PET-MAD-S 1.6 (machine-learned potential) gives H4 La4 S2 Se1 Te1 [C2/m] (+2.4% (001) biaxial strain) an atomic volume of 20.5 Å³ per atom.
r²SCAN+U predicts that Gd1 O3 V1 [Pnma] has a specific heat capacity at room temperature of 0.386 J g⁻¹ K⁻¹.
r²SCAN with HSE06 band edges gives a F-for-O substitution (FO) in Ge1 O5 Pb3 [P21] (Wyckoff position 2a (0.12, 0.69, 0.89)) a transition level ε(1+/1−) measured from the VBM of 2.84 eV and a transition level ε(1+/1−) measured down from the CBM of 0.46 eV.
r²SCAN+rVV10 gives Bi1 Ca2 Sb1 Zn1 [Cmc21] a bulk modulus B of 41 GPa.